DFT results

## In3C2 (P-3m1, trigonal)
r²SCAN results
formation energy: 0.85 eV atom⁻¹